Computed values

Within r2SCAN+U, Mg$_{2}$Ta$_{2}$VO$_{8}$ in C2/c, #15 is found to have a mean on site force constant (Mg) of 180 N/m, a mean on site force constant (Ta) of 581 N/m, a mean on site force constant (V) of 204 N/m and a mean on site force constant (O) of 236 N/m. Within r2SCAN+rVV10 with HSE06 band edges, rhombohedral YOF(0001) on top of monoclinic LaVO$_{4}$(001) is found to have a valence offset (film less substrate) of 0.378 eV and a conduction offset (film less substrate) of 1.92 eV. La$_{6}$TeO$_{12}$ in R-3, #148 (at T = 600 K) was studied in r²SCAN, where its median free path (heat carriers) equals 18 nm, its median speed (heat carriers) equals 2.7 km/s and its median lifetime (heat carriers) equals 7.0 ps. When SiC (trigonal) is measured, the refractive index is 2.654 (293 K). When SiC (zincblende, F-43m) is measured, the electronic permittivity is 6.48. When SiC (α (4H or 6H)) is measured, the size of the birefringence is 0.043 (single crystal, at 589 nm). 14H-SiC in P3m1 was studied in r2SCAN shifted to the HSE06 gap, where its refractive index at long wavelengths equals 2.50, its electronic permittivity equals 6.24, its refractive index at 589 nm equals 2.57, its birefringence at long wavelengths equals 0.030, its birefringence at 589 nm equals 0.037 and its Abbe number equals 31. The point defect Cl$_{O}$ in Pb$_{2}$B$_{2}$O$_{5}$ in P1, #1 (1a site at (0.9, 0.43, 0.41)) was studied in r2SCAN with HSE06 band edges, where its unpaired electrons (charge +1) equals 0.00, its unpaired electrons (charge 0) equals 1 and its unpaired electrons (charge -1) equals 0.00. Within r2SCAN-L, La2NiAl4Ge2 in I4/mmm is found to have a density of states within about 0.2 eV of the Fermi level of 0.522 states/eV per atom. Within r²SCAN, Sr$_{2}$NiPt$_{4}$Si$_{3}$ in P-4m2, #115 is found to have a states at Fermi level with spin-orbit coupling of 0.53 per eV per atom. An isolated Mo impurity in ZrPtGe in Pnma, #62 was studied in r²SCAN (remark: it replaces Pt; with a chemical potential of -1.44 eV for the replaced atom), where its heat of solution from its element equals 0.63 eV. Within DFT-LDA, HgCaI₂ in R3̄m, no. 166 is found to have a lowest optical phonon at the zone centre (negative if imaginary) of 27.64 cm⁻¹, a mean electronic relative permittivity of 4.819, a long-wavelength refractive index (mean over directions) of 2.195 and a birefringence (extraordinary less ordinary index) of 0.123. Within r²SCAN, Li$_{3}$Nd$_{2}$YSe$_{6}$ in C2/m, #12 is found to have a volume of 24.4 Å³/atom. KCeSiS$_{4}$ in P2$_{1}$/m, #11 was studied in r2SCAN+rVV10, where its formation energy equals -1.66 eV/atom. Within r²SCAN, the neutral point defect V$_{Ga}$ in Ba$_{3}$Zn$_{4}$Ga$_{2}$ in C2/m, #12 (27-atom host supercell) is found to have a mean outward shift of the defect site's first shell of neighbours of 0.396 Å and a largest shift of a host atom of 0.408 Å.